{"formula": "CeTa3O9", "sg": "Ima2", "xc": "DFT-r2SCAN", "volume of the unit cell (52 atoms) [Å³]": 727.5, "volume per atom [Å³]": 13.99}
{"formula": "Li4B3C5", "sg": "P63/mmc", "xc": "DFT-r2SCAN", "cell volume V (Z = 2) [Å³]": 175.4, "volume per atom [Å³]": 7.310}
{"formula": "GeBi2Se2Te2", "sg": "R3m", "xc": "rev-vdW-DF2", "volume of the unit cell (hexagonal axes, Z = 3) [Å³]": 627.0}
{"formula": "LiThCuP2", "sg": "Pnma", "xc": "DFT (LDA)", "volume of the unit cell (20 atoms) [Å³]": 334.4}
{"formula": "ZrSnSi8C10", "sg": "R3m", "xc": "GFN1-xTB (tight binding)", "volume of the conventional unit cell (hexagonal axes, Z = 3) [Å³]": 720.2}
{"formula": "Sr2MgPd4Zn3", "sg": "P-4m2", "xc": "DFT-r2SCAN", "cell volume [Å³]": 200.7, "number of formula units Z": 1}
{"formula": "Rh3Sn7", "sg": "Im-3m", "xc": "DFT-r2SCAN", "unit cell volume [Å³]": 837.2, "number of formula units Z": 4, "volume per atom [Å³]": 20.93}
{"formula": "MgB2O4", "sg": "C2", "xc": "PBE0", "volume of the unit cell [Å³]": 136.9, "number of atoms in the cell": 14, "volume per atom [Å³]": 9.780}
{"formula": "Mo3Cu2", "sg": "I4/mmm", "xc": "r2SCAN+SOC", "unit cell volume (Z = 2) [Å³]": 141.4}
{"formula": "LaAl(BO3)2", "sg": "C2/c", "xc": "r2SCAN+rVV10", "unit cell volume [Å³]": 465.2, "number of atoms in the cell": 40}
{"formula": "HgCd3SeTe3", "sg": "P3m1", "xc": "DFT-PBEsol", "volume of the conventional unit cell (8 atoms) [Å³]": 261.7, "volume per atom [Å³]": 32.71}
{"formula": "V2Ge2C", "sg": "P63/mmc", "xc": "DFT-r2SCAN", "cell volume V (Z = 2) [Å³]": 131.1, "volume per atom [Å³]": 13.11}
{"formula": "Au4ZnCdSi2Se8", "sg": "Pm", "xc": "DFT-PBEsol", "volume of the unit cell [Å³]": 381.5, "number of formula units Z": 1}
{"formula": "Pd2CuGa", "sg": "I4/mmm", "xc": "DFT-r2SCAN", "unit cell volume (Z = 2) [Å³]": 109.5, "volume per atom [Å³]": 13.69}
{"formula": "zinc-blende InAs", "xc": "DFT-PBE", "volume of the unit cell (Z = 4) [Å³]": 235.3, "volume per atom [Å³]": 29.41}
{"formula": "GaBrF", "sg": "P21/c", "xc": "r2SCAN+rVV10", "unit cell volume (12 atoms) [Å³]": 287.9}
{"formula": "Cs2FeF6", "sg": "P-3m1", "xc": "PET-OMat-S (machine-learned potential)", "unit cell volume (9 atoms) [Å³]": 173.1, "volume per atom [Å³]": 19.23}
{"formula": "SrCuO2", "sg": "Cmmm", "xc": "SevenNet-0 (machine-learned potential)", "cell volume V [Å³]": 108.7, "number of formula units Z": 2}
{"formula": "rock-salt ScP", "sg": "Fm-3m", "xc": "DFT-r2SCAN", "unit cell volume [Å³]": 150.9, "number of formula units Z": 4}
{"formula": "NaLiGeP2", "sg": "P2/m", "xc": "DFT-r2SCAN", "cell volume [Å³]": 196.6, "number of atoms in the cell": 10, "volume per atom [Å³]": 19.66}
{"formula": "WRuIr2", "sg": "P4/mmm", "xc": "MS-B86bl", "cell volume V [Å³]": 56.72, "number of atoms in the cell": 4}
{"formula": "InAlSe2", "sg": "C2/c", "xc": "PET-MAD-S 1.6 (machine-learned potential)", "cell volume V [Å³]": 434.7, "number of formula units Z": 4}
{"formula": "SrCu4As2", "sg": "R-3m", "xc": "DFT-PBE", "unit cell volume (hexagonal axes) [Å³]": 362.9, "number of formula units Z": 3}
{"formula": "Cd5SSe4", "sg": "I-4", "xc": "DFT-r2SCAN", "cell volume (20 atoms) [Å³]": 562.2}